Calculated properties

Crystal, Symmetry, Method, Result
C4H6N6O3, C2/c, r2SCAN+rVV10 shifted to the HSE06 gap, static refractive index n(0) 1.81; ε_inf 3.29; index of refraction at 589 nm 1.89; long-wavelength Δn 0.508; birefringence at a wavelength of 589 nm 0.621; Abbe's number 12
barium iron neptunium oxide (BaFeNpO5), #15, r2SCAN+U shifted to the HSE06 gap, static refractive index n(0) 2.17; ε_inf 4.69; index of refraction at 589 nm 2.53; long-wavelength Δn 0.139; birefringence at a wavelength of 589 nm 0.483; photon energy hν at the 1 per micron onset of direct absorption 2.11 eV